Hf₂MoC₂N (space group #194) by r2SCAN meta-GGA => unit cell volume 136.2 Å³, number of formula units Z 2
Al₂CTe (space group #160) by r2SCAN meta-GGA => conventional cell volume (hexagonal axes, 12 atoms) 231.4 Å³